Computed values

## Sn$_{2}$SeBr$_{2}$ in C2/m, no. 12
r2SCAN+rVV10 results
enthalpy of formation: -0.6 eV/atom

## B$_{2}$PSb in R3m, no. 160, +1% biaxial strain in the (0001) plane
HSE06@PBE results
calculated E$_{g}$: 1.0 eV

## Li$_{3}$CrO$_{3}$F in Pm$\bar{3}$m, no. 221
r2SCAN+U results
remark: the magnetic order is undecided
net magnetic moment μ: 0.0 Bohr magnetons per atom

## MgInF$_{3}$ in Pm$\bar{3}$m, no. 221
HSE06 results
calculated E$_{g}$: 3.7 eV